Computed values

Compound, Symmetry, Functional, Result
Ag3Zr2O6, P-31m, r²SCAN, unit cell volume 190.7 Å³; number of atoms in the cell 11; volume per atom 17.34 Å³
L12 Ni3Pt, "Pm-3m, no. 221", PW91, unit cell volume (Z = 1) 48.88 Å³